First-principles data

r2SCAN meta-GGA run on InGaAl2Sb4 (No. 25) finished: conventional cell volume = 244.9 Å³, number of formula units Z = 1
r2SCAN+U run on manganese molybdate (No. 65) finished: conventional cell volume = 128.3 Å³, number of atoms in the cell = 12
MACE-MPA-0+D3(BJ) (machine-learned potential) run on antimony selenide (No. 62) finished: conventional cell volume = 547.5 Å³, number of atoms in the cell = 20
SevenNet-l3i5 (machine-learned potential) run on InScO3 (No. 221) finished: conventional cell volume = 67.32 Å³, number of formula units Z = 1
DFT (PBEsol) run on SrAlGeH (No. 156) finished: conventional cell volume = 75.08 Å³, number of atoms in the cell = 4
r2SCAN meta-GGA run on Y3Sc2InN6 (No. 156) finished: conventional cell volume (Z = 1) = 159.0 Å³, volume per atom = 13.25 Å³
DFT (PBEsol) run on ZnCdIn4O8 (No. 216) finished: conventional cell volume = 758.5 Å³, number of formula units Z = 4, volume per atom = 13.55 Å³
MACE-MPA-0+D3(BJ) (machine-learned potential) run on SrNbNO2 (No. 108) finished: conventional cell volume (Z = 4) = 268.2 Å³
HSE06+D3(BJ) run on NbSnPtS6 (No. 156) finished: conventional cell volume (Z = 1) = 171.4 Å³
PET-OMat-S (machine-learned potential) run on Mg2PtPd3 (No. 65) finished: conventional cell volume (12 atoms) = 190.4 Å³
DFT-LDA run on K2TaNbO6 (P4mm) finished: conventional cell volume = 125.8 Å³, number of formula units Z = 1
DFT (PBEsol) run on In2B4AsPSb4 (Cm) finished: conventional cell volume = 488.4 Å³, number of formula units Z = 2